compound & symmetry & case & functional & result \\
\hline
MgSiP1.267As0.733 & I-42d, No. 122 & random mixed crystal & r²SCAN & enthalpy of mixing 4.1 meV per atom; symmetric Margules parameter W 0.036 eV per shared site; calculated density 2.80 g/cc; (V − V_Vegard)/V_Vegard -0.1 % \\
Fd-3m LaNi2(110) on Ia-3 Y2O3(110) & - & - & r2SCAN+rVV10 & shortest distance across the interface 1.95 Å; interface dipole potential step ΔV 0.529 eV \\
orthorhombic BaCa2Ga2Ge2 & Immm, No. 71 & - & r²SCAN & unscreened free-carrier plasma energy ħω_p 2.57 eV; smallest principal Drude plasma energy ħω_p 1.11 eV; lowest plasmon frequency 0.74 eV; onset of interband transitions 0.64 eV; width of the transparent region above the plasmon frequency 0.00 eV; αs (opaque sample) 58 % \\
As4S4 & I-42m & - & r²SCAN & r2SCAN high-frequency relative permittivity 5.44 \\